First-principles data

compound  symmetry  method  result
TiK4SiF12  P-3m1, No. 164  r²SCAN  conventional cell volume (18 atoms) 249.3 Å³
NiYLa2  P4mm, No. 99  PET-OMat-S (machine-learned potential)  conventional cell volume (Z = 1) 112.7 Å³
SnGe3O6  R3, No. 146  LDA  conventional cell volume (hexagonal axes, 30 atoms) 411.5 Å³
ZrHfN2Cl2  R3m, No. 160  r²SCAN  conventional cell volume (hexagonal axes, 18 atoms) 320.8 Å³; volume per atom 17.82 Å³
MnTiHfSr3O9  P3m1, No. 156  MACE-MPA-0 (machine-learned potential)  conventional cell volume (Z = 1) 188.9 Å³
Co2RuV  P4/mmm, No. 123  HISS  conventional cell volume 44.71 Å³; number of formula units Z 1
CdZnO2  P4/mmm, No. 123  PBEsol  conventional cell volume 46.42 Å³; number of formula units Z 1
Zn(NO3)2·2H2O  P21/c, No. 14  r2SCAN+rVV10  conventional cell volume 276.9 Å³; number of formula units Z 2